First-principles data

hafnium sulfide (Hf4S) (P2/c, No. 13)
functional: r²SCAN
density of states within about 0.2 eV of the Fermi level: 0.516 states/eV per atom

SrRh2Sn2 (I4/mmm), on the lattice of SrAg2Sn2
functional: WC
density of states within about 0.2 eV of the Fermi level: 0.783 states/eV per atom

intermetallic Pt2Au3 (R-3m, No. 166), +1% biaxial strain in the (0001) plane
functional: optB86b-vdW
density of states within about 0.2 eV of the Fermi level: 0.478 states/eV per atom

titanium silver boride (Ti2AgB2) (Cmmm, No. 65)
functional: r²SCAN
density of states within about 0.2 eV of the Fermi level: 0.473 states/eV per atom

cobalt silicide (Co5Si) (P-3m1, No. 164)
functional: DFT-LDA
density of states within about 0.2 eV of the Fermi level: 1.601 states/eV per atom
spin polarisation near the Fermi level: -68.70 %
largest spin moment on one atom: 1.575 μB

intermetallic UAuSn (P63/mmc, No. 194), (11-20) surface, 7.5 Å film
functional: r²SCAN
density of states within about 0.2 eV of the Fermi level: 0.788 states/eV per atom
spin polarisation near the Fermi level: 42.89 %
largest spin moment on one atom: 2.719 μB

V8Au (I4/mmm), -1% biaxial strain in the (001) plane
functional: HSE
density of states within about 0.2 eV of the Fermi level: 0.693 states/eV per atom
energy relative to the unstrained cell: 2.505 meV/atom
mean in-plane stress, positive in tension: -3.034 GPa

VSi2 (vanadium disilicide) (Fddd, No. 70), -0.5% biaxial strain in the (100) plane
functional: r²SCAN+rVV10
density of states within about 0.2 eV of the Fermi level: 0.427 states/eV per atom
energy relative to the unstrained cell: 0.879 meV/atom
mean in-plane stress, positive in tension: -2.348 GPa

IrB (iridium monoboride) (P-6m2, No. 187), (11-20) surface, 13.6 Å film
functional: SOGGA
density of states within about 0.2 eV of the Fermi level: 0.444 states/eV per atom

intermetallic NiAu3 (P4/mmm, No. 123)
functional: mBEEF
density of states within about 0.2 eV of the Fermi level: 0.575 states/eV per atom
mean Fermi velocity: 5.093 10⁵ m/s

Ga5N4Sb (R3m, No. 160)
functional: vdW-DF-cx
density of states within about 0.2 eV of the Fermi level: 0.135 states/eV per atom

intermetallic TaRhNi4 (F-43m, No. 216), -2% biaxial strain in the (111) plane
functional: r²SCAN-L
density of states within about 0.2 eV of the Fermi level: 1.054 states/eV per atom